* Cu2Mg2Ca3Sb4 (space group P-3m1): r2SCAN+rVV10 vibrational entropy (50 K) 52 J/(mol K), vibrational entropy (100 K) 152 J/(mol K), vibrational entropy (200 K) 306 J/(mol K), vibrational entropy (298 K) 408 J/(mol K), vibrational entropy (600 K) 594 J/(mol K), vibrational entropy (1000 K) 734 J/(mol K)
* TiPdNiGa (space group F-43m): DFT-r2SCAN lowest optical phonon at the zone centre (negative if imaginary) 90.05 cm⁻¹, mean linear thermal expansion coefficient at 300 K 13.49 10⁻⁶/K, mean Grüneisen parameter at 300 K 2.460, heat capacity at constant pressure at 300 K 99.76 J/(mol K), entropy at 298.15 K 149.28 J/(mol K)
* IrPd (space group P-6m2): DFT-r2SCAN lowest optical phonon at the zone centre (negative if imaginary) 104.3 cm⁻¹, mean linear thermal expansion coefficient at 300 K 9.612 10⁻⁶/K, thermal expansion coefficient across the c axis at 300 K 6.545 10⁻⁶/K, thermal expansion coefficient along the c axis at 300 K 15.75 10⁻⁶/K, mean Grüneisen parameter at 300 K 2.781, heat capacity at constant pressure at 300 K 51.54 J/(mol K)
* Ni3Co2As2, (010)-oriented film, ca. 11 Å thick, in the ordered crystal's own setting: PBEsol+DMFT electronic heat capacity coefficient γ 48.867 mJ/(mol K²)
* Co6Fe5Mn (space group Immm): DFT-r2SCAN energy above hull 0.0 meV/atom, cohesive energy 4.81 eV/atom, states at Fermi level 0.18 per eV per atom, unenhanced Sommerfeld coefficient 5.2 mJ/(mol K²), density 8.27 g/cm³
* SnInNa (space group P63mc): DFT-r2SCAN energy above hull 0.0 meV/atom, cohesive energy 2.53 eV/atom, states at Fermi level 0.07 per eV per atom, unenhanced Sommerfeld coefficient 0.51 mJ/(mol K²), density 5.29 g/cm³, formation energy with spin-orbit coupling -0.291 eV/atom
* ZrMoAl (space group Amm2): DFT-r2SCAN energy above hull 22 meV/atom, cohesive energy 5.34 eV/atom, states at Fermi level 0.85 per eV per atom, unenhanced Sommerfeld coefficient 6.00 mJ/(mol K²), density 6.63 g/cm³
* MgBa3O (space group Pm-3m): DFT-PBEsol lowest optical phonon at the zone centre (negative if imaginary) 45.79 cm⁻¹, mean Grüneisen parameter at 300 K 1.766, heat capacity at constant pressure at 300 K 129.90 J/(mol K), entropy at 298.15 K 241.10 J/(mol K)
* Ca2MgS3 (space group P-3m1): DFT-r2SCAN isochoric heat capacity (50 K) 21.6 J/(mol K), isochoric heat capacity (100 K) 76.2 J/(mol K), isochoric heat capacity (200 K) 123.6 J/(mol K), isochoric heat capacity (298 K) 136.8 J/(mol K), isochoric heat capacity (600 K) 146.4 J/(mol K), isochoric heat capacity (1000 K) 148.2 J/(mol K)
* Y(SeO3)F (space group P21/c): DFT-r2SCAN vibrational entropy (50 K) 9.0 J/(mol K), vibrational entropy (100 K) 34.2 J/(mol K), vibrational entropy (200 K) 87.0 J/(mol K), vibrational entropy (298 K) 129.6 J/(mol K), vibrational entropy (600 K) 220.8 J/(mol K), vibrational entropy (1000 K) 294.0 J/(mol K)
* Sn3GaZr5 (space group P63/mcm): ab initio molecular dynamics (r2SCAN, at a learned potential's melting point) heat of fusion by ab initio dynamics 414.9 kJ/mol, change of volume on melting 9.6 %, volume of the crystal at the calculated melting point, by ab initio dynamics 23.17 Å³ per atom, density of the melt at the calculated melting point, by ab initio dynamics 6.41 g/cm³, mean diffusion coefficient of the melt's atoms at the calculated melting point, by ab initio dynamics 3.2 10⁻⁵ cm²/s, density of states at the Fermi level of the melt at the calculated melting point, by ab initio dynamics 0.90 per eV and atom
* CrNiSi (space group Pnma): DFT-r2SCAN energy above hull 0.0 meV/atom, cohesive energy 4.69 eV/atom, states at Fermi level 0.45 per eV per atom, unenhanced Sommerfeld coefficient 3.21 mJ/(mol K²), density 6.25 g/cm³
* Cs3BaTc2O8 (space group P-3m1): DFT-r2SCAN energy above hull 51 meV/atom, cohesive energy 4.80 eV/atom, states at Fermi level 0.56 per eV per atom, unenhanced Sommerfeld coefficient 18.6 mJ/(mol K²), density 4.63 g/cm³
* MgSbH (space group P2/m): DFT-r2SCAN energy above hull 76 meV/atom, cohesive energy 2.41 eV/atom, states at Fermi level 0.16 per eV per atom, unenhanced Sommerfeld coefficient 1.11 mJ/(mol K²), density 4.54 g/cm³, formation energy with spin-orbit coupling -0.212 eV/atom
* Zn3GdN3 (space group P63/mmc): harmonic phonons (r2SCAN, with PBEsol's Born charges) vibrational entropy at 298 K by r2SCAN 170.8 J/(mol K), harmonic heat capacity at 298 K by r2SCAN 144.9 J/(mol K), highest phonon at Γ without the LO shift by r2SCAN 635 cm⁻¹, most imaginary phonon (negative, or 0 if there is none) by r2SCAN 0 cm⁻¹, lowest optical phonon at Γ (negative if imaginary) by r2SCAN 48 cm⁻¹, mean phonon frequency by r2SCAN 287 cm⁻¹
* β-HgS (space group F-43m): r2SCAN+rVV10, harmonic ratio of the lowest phonon gap's upper edge to its lower (1 if there is no gap) by r2SCAN 1.67, zero-point energy by r2SCAN 27.3 meV per atom, vibrational entropy at 298 K by r2SCAN 90.6 J/(mol K) [measured: standard entropy = 19.9 cal/(mol K) (metacinnabar)]